Calculated properties

crystal & space group & theory & remark & magnetic moment per formula unit [μB] \\
\hline
MnPd$_{3}$Tc$_{2}$ & P-62m, no. 189 & r²SCAN & - & 0.00 \\
SbScY & P4/nmm, no. 129 & r2SCAN+rVV10 & the magnetic order is undecided & 0.34 \\
Cd$_{8}$PtTe$_{12}$Zn$_{3}$ & P1, no. 1 & r2SCAN+rVV10 & - & 0.00 \\
P$_{16}$PbSr$_{16}$Zn$_{7}$ & P1, no. 1 & HSEsol & - & 0.00 \\
AlCrF$_{6}$ & Fm-3m, no. 225 & Hartree-Fock & other calculations of this phase find no net moment & 3.00 \\
AlAs$_{2}$K & P4$_{2}$/mnm, no. 136 & r2SCAN+rVV10 & - & 0.00 \\
NTa$_{2}$Zn$_{4}$ & P3, no. 143 & PBEsol & - & 0.00 \\
Br$_{7}$Mn$_{2}$Rb$_{3}$ & I4/mmm, no. 139 & r2SCAN+U & - & 0.00 \\